In3PS3 in P3m1, (11-23)-oriented surface / r²SCAN+rVV10 (remark: perhaps lowered by a distortion) / surface energy γ: 0.7 J m-2
TaNiSi in Pnma, (1 0 0)-oriented surface, 9.2 Å film / DFT-HSE06 (remark: doubtful: it includes the strain energy of another functional's geometry) / surface energy γ: 3.3 J m-2
Ni2P2O7 in C2/m, (010) surface, ending in Ni over 2 O / r²SCAN+U / surface energy γ: 0.9 J m-2
LaMoN3 in C2/c, (2 2 -1)-oriented surface / DFT-r2SCAN / surface energy γ: 1.1 J m-2
LaPd2Au in P4/mmm, (2 2 1)-oriented surface / DFT-r2SCAN / surface energy γ: 0.9 J m-2
Fe5Ir in Cmmm, (1 1 0)-oriented surface / DFT-r2SCAN / surface energy γ: 2.6 J m-2
U4Al7Si5 in I4/mmm, (112) surface, ending in U4Al7Si5 over U4Al7Si5 / DFT-r2SCAN / surface energy γ: 1.3 J m-2
Mg3MoO6 in R-3, (21-34) surface / DFT-r2SCAN / surface energy γ: 1.2 J m-2
EuBe8As2P4 in Immm, (0 1 7)-oriented surface / r²SCAN+rVV10 / surface energy γ: 0.7 J m-2
La2CuS4 in P21/c, (1 1 -1)-oriented surface, terminated by S over Cu (out of CuS), S (out of CuS), S, La, S, La and S / DFT-r2SCAN / surface energy γ: 0.6 J m-2
TiPdNiAl in F-43m, (1 1 0)-oriented surface, 6.4 Å film / SevenNet-l3i5 (machine-learned potential) / surface energy γ: 1.3 J m-2
La3Co2B2N3 in I4/mmm, (1 0 1)-oriented surface, terminated by half a plane of N over La and Co / DFT-r2SCAN / surface energy γ: 1.8 J m-2
YTaIr2Sb2 in Pmn21, (1 1 0)-oriented surface, 12.0 Å film / DFT-r2SCAN / surface energy γ: 1.9 J m-2
UN2 in Fm-3m, (111) surface, 18.1 Å film / DFT-r2SCAN / surface energy γ: 1.2 J m-2
CoNi2Cu in I4/mmm, (1 0 0)-oriented surface, 5.2 Å film / DFT-PBEsol / surface energy γ: 2.5 J m-2
ZnGa2Te2Se2 in C2, (1 0 1)-oriented surface / r²SCAN+rVV10 (remark: may be polar) / surface energy γ: 0.6 J m-2
2H delafossite CuAlO2, (10-10)-oriented surface / DFT-r2SCAN / surface energy γ: 1.1 J m-2
PtGe32Si31 in P-43m, (3 1 0)-oriented surface / DFT-r2SCAN / surface energy γ: 1.4 J m-2
MnFe7 in Cmmm, (0 1 0)-oriented surface, 7.9 Å film / DFT-PBEsol / surface energy γ: 3.0 J m-2
HfZr2Cu in P4/mmm, (110) surface, 6.7 Å film / mBEEF (remark: doubtful: it includes the strain energy of another functional's geometry) / surface energy γ: 1.7 J m-2
Au2GaSb in I-42d, (1 1 0)-oriented surface, 8.0 Å film / rMS-RPBEl (remark: doubtful: it includes the strain energy of another functional's geometry) / surface energy γ: 0.4 J m-2
Sc3CoC4 in Immm, (100) surface, ending in Sc3CoC4 over Sc3CoC4 / DFT-r2SCAN / surface energy γ: 2.3 J m-2
Sb4As2Te3 in R-3m, (0001)-oriented surface / r²SCAN+D4 / surface energy γ: 0.2 J m-2
Ca5Sm2Rh in C2/m, (201) surface / DFT-PBEsol / surface energy γ: 0.6 J m-2
PtB in P-3m1, (01-11)-oriented surface / DFT-r2SCAN / surface energy γ: 1.6 J m-2
BaHfSe3 in Cmcm, (0 0 1)-oriented surface, 13.0 Å film / DFT (LDA) (remark: doubtful: it includes the strain energy of another functional's geometry) / surface energy γ: 0.5 J m-2
Ti3GaN in P4/mbm, (1 0 0)-oriented surface, 11.3 Å film / SG4 (remark: doubtful: it includes the strain energy of another functional's geometry) / surface energy γ: 2.4 J m-2
Sr6BiAl(BO3)6 in R-3, (10-11) surface / DFT-r2SCAN / surface energy γ: 1.1 J m-2
Ti4Cd2N in Fd-3m, (3 3 1)-oriented surface / DFT-r2SCAN / surface energy γ: 1.4 J m-2
CaGd2Al4SiO12 in I41/acd, (1 1 0)-oriented surface / DFT-r2SCAN / surface energy γ: 1.8 J m-2
Ca2Th2Ge3 in I213, (1 0 0)-oriented surface, another cut / DFT-r2SCAN / surface energy γ: 1.1 J m-2
Fe2AlB2 MAB phase, (1 0 1)-oriented surface / DFT-r2SCAN / surface energy γ: 2.3 J m-2